Calculated properties

We ran r²SCAN on SmPt4In (F-43m) and found that its density of states at the Fermi energy is 0.56 per eV per atom.
We ran r²SCAN on SrPtGa$_3$ (No. 107) and found that its density of states at the Fermi energy is 0.39 per eV per atom.
When Sr$_2$Au$_4$GeSb$_3$ (No. 115) is calculated with r2SCAN+rVV10, the density of states at the Fermi energy is 0.32 per eV per atom.
When Th2RuIr3Si4 (P-4m2) is calculated with r²SCAN, the density of states at the Fermi energy is 0.42 per eV per atom.
We ran r²SCAN on Mn$_6$NiPdN$_2$ (No. 123) and found that its density of states at the Fermi energy is 0.45 per eV per atom.
We ran r²SCAN on Hf3Ni2RhAl3 (P-62m) and found that its density of states at the Fermi energy is 0.49 per eV per atom.
When Sc$_3$AuC (No. 221) is calculated with r²SCAN, the density of states at the Fermi energy is 0.55 per eV per atom.
We ran r²SCAN on Ti$_5$Mo (No. 123) and found that its density of states at the Fermi energy is 1.51 per eV per atom.
We ran r²SCAN on Mg$_5$Au$_3$ (No. 140) and found that its density of states at the Fermi energy is 0.30 per eV per atom.
When Hf4GeC2As (P-6m2) is calculated with r²SCAN, the density of states at the Fermi energy is 0.30 per eV per atom.
We ran r2SCAN+rVV10 on PtBi$_4$ (No. 15) and found that its density of states at the Fermi energy is 0.35 per eV per atom.
We ran r2SCAN+rVV10 on BaCuAmSe3 (Cmcm) and found that its density of states at the Fermi energy is 0.46 per eV per atom.